Calculated properties

r2SCAN run on ZrFeSi (Pnma) finished: main component Vzz of the EFG tensor at Zr = -2.26 ×10²¹ V/m², η of the EFG at Zr = 0.37, magnitude of e²qQ/h at the Zr site = 9.63 MHz, highest Zr NQR frequency = 2.81 MHz, main component Vzz of the EFG tensor at Fe = 2.16 ×10²¹ V/m², η of the EFG at Fe = 0.40
r2SCAN+rVV10 run on K₂PbCl₄ (Pbam) finished: closest Pb–Cl contact distance = 2.85 Å, closest K–Cl contact distance = 3.09 Å